At the r2SCAN + spin-orbit coupling level, holes in Sb₂Se₃ (P2₁/m) (remark: The undoped crystal's own electrons and holes change the coefficient by 10 μV/K or more up to 10¹⁸ per cm³ at 600 K and up to 10¹⁹ at 900 K, and the second set's often at heavier doping and lower temperature too. Those values hang on the gap, and on giving electrons and holes the same relaxation time. r2SCAN usually makes a gap too narrow. HSE06 gives these bands a gap of 0.42 eV) shows a thermoelectric power at 300 K and a carrier density of 1e+18 cm⁻³ of 352 uV/K, a thermoelectric power at 300 K and a carrier density of 1e+19 cm⁻³ of 165 uV/K, a thermoelectric power at 300 K and a carrier density of 1e+20 cm⁻³ of 39 uV/K and a thermoelectric power at 300 K and a carrier density of 1e+21 cm⁻³ of 53 uV/K.
According to r2SCAN, C₁₅H₁₂N₄ (P1̄) has a r2SCAN band gap without spin-orbit coupling of 3.68 eV.
According to r2SCAN+rVV10, TlAg₃TiTe₄ (P4̄3m) has a calculated Eg of 1.29 eV.
According to r2SCAN, LiTi₂Co₂Rh₄Sn₃ (P3̄m1) has a heat of formation of -0.58 eV atom⁻¹.
According to r2SCAN, D019 Co₃Pt has a C11 of 353 GPa, a C12 of 184 GPa, a C13 of 142 GPa, a C33 of 425 GPa and a C44 of 93.1 GPa.
According to r2SCAN with HSE06's shift, amorphous B41Si32P27 oxide (remark: a learned potential made the glass) has a calculated optical gap E_opt from Tauc extrapolation of 7.715 eV and an optical constant n at 633 nm of 1.483.
According to HSE06, the (001) face of Cu₂O(SO₄) (C2/m) (terminated by O over S, from the bulk band edges) has a surface ionization energy of 9.80 eV.
At the r2SCAN level, MgGa₂Al₂ (I4/mmm) shows a modulus of rigidity of 17.8 GPa, an E of 49.3 GPa, a Poisson's ratio of 0.38, a density of 3.89 g/cm3, a bulk modulus of 67.7 GPa and an AU of 15.